{"compound": "ordered LaGe₀.₇₅Si₀.₂₅", "space_group": "Pmm2", "method": "DFT (r2SCAN)", "net magnetic moment [μB per atom]": 0.00}
{"compound": "Ca1 O10 P2 V2", "space_group": "Fdd2", "system": "at a temperature of 300 K", "method": "r2SCAN+U", "lattice thermal conductivity (a) [W/(m K)]": 3.1, "lattice thermal conductivity (b) [W/(m K)]": 3.1, "lattice thermal conductivity (c) [W/(m K)]": 4.6}
{"compound": "Ba1 Cu1 Sc1 Se3", "space_group": "Cmcm", "method": "r2SCAN + spin-orbit coupling", "remark": "The undoped crystal's own electrons and holes change the coefficient by 10 μV/K or more up to 10¹⁸ per cm³ at 900 K, and the second set's often at heavier doping and lower temperature too. Those values hang on the gap, and on giving electrons and holes the same relaxation time. r2SCAN usually makes a gap too narrow. HSE06 gives these bands a gap of 1.37 eV", "undoped Seebeck coefficient (600 K) [μV/K]": -9, "undoped Seebeck coefficient (900 K) [μV/K]": -41}
{"compound": "Ir1 Ta3 Zr2", "space_group": "P6₃/mmc", "method": "DFT (r2SCAN)", "shear modulus [GPa]": 81.1, "Young's modulus [GPa]": 213, "Poisson ratio": 0.31, "density [g/cm³]": 13.1, "hydrostatic bulk modulus [GPa]": 186, "universal anisotropy index": 0.07}
{"compound": "Pd/InAs(110) contact", "method": "DFT (r2SCAN)", "interface energy [J/m²]": -1.30}
{"compound": "ordered CsCd₀.₅Zn₀.₅Sb", "space_group": "Ibam", "method": "r2SCAN+rVV10", "electrons per atom (filled shells, Sb 5s)": 1.8, "band centre from the Fermi level (filled shells, Sb 5s) [eV]": -8.83, "electrons per atom (filled shells, Sb 5p)": 4.6, "band centre from the Fermi level (filled shells, Sb 5p) [eV]": -1.88}
{"compound": "BaPd2Sn", "space_group": "Pnma", "method": "DFT (r2SCAN)", "width of the hyperbolic range of photon energy [eV]": 0.00, "chroma C*": 5, "lightness L*": 76.5, "redness a*": -3, "yellowness b*": 4, "least plasma energy over polarisations [eV]": 2.55}
{"compound": "Ni1 Si4 Ti1", "space_group": "R3̄m", "method": "DFT (PBEsol)", "longitudinal speed of sound in a polycrystal [km/s]": 7.723, "transverse speed of sound in a polycrystal [km/s]": 4.391, "elastic Debye temperature [K]": 596.8}
{"compound": "cubic Ag(110) deposited on cubic ZnGa₂O₄(110), coincidence cell 2", "method": "r2SCAN+rVV10", "remark": "this method failed a lab check: work of separation", "work of separation [J/m²]": 1.05}
{"compound": "Ag4Au7Al", "space_group": "P-3m1", "method": "DFT (r2SCAN)", "absorption of a small sphere in water (400 to 700 nm) [μm²/μm³]": 31, "absorption of a small sphere in water (700 to 1350 nm) [μm²/μm³]": 1.7}
{"compound": "Na1 O8 V4", "space_group": "Cm", "method": "r2SCAN+U", "volume [Å³ per atom]": 11.1}
{"compound": "Co1 Pt3", "space_group": "Pm3̄m", "system": "(111)-oriented surface", "method": "DFT (r2SCAN)", "work function [eV]": 5.30}